Calculated properties

K₂SnAs₂ (Ibam, orthorhombic) by HSE => calculated band gap 1.72 eV
Cr₂CoP₃ (Pm, monoclinic) by HSE => calculated band gap 0.00 eV
LuGeS (P4/nmm, tetragonal) by SG4 => calculated band gap 0.00 eV
V₃W₃Sn₂ (R32, rhombohedral) by r²SCAN => calculated band gap 0.00 eV
PdTi₄S₈ (C2/m, monoclinic) by HSE => calculated band gap 0.00 eV
CsKPdH₂ (I4mm, tetragonal), (110) surface plane, 9.0 Å film by HSE => calculated band gap 1.90 eV
Ba6BiB3S12 (P21/c) by HSE06, corrected for spin-orbit coupling => calculated band gap 3.11 eV
RbAcRhO₃ (C2/m, monoclinic) by HSE => calculated band gap 0.00 eV